Computed values

Co2TiGa [Fm-3m], (110) surface by r2SCAN meta-GGA -> H2O adsorption energy using the regularized-restored SCAN (r²SCAN) functional -0.87 eV, NH3 adsorption energy using the regularized-restored SCAN (r²SCAN) functional -1.14 eV, r²SCAN relative adsorption energy ΔΔE_ads(H2O − NH3) 0.27 eV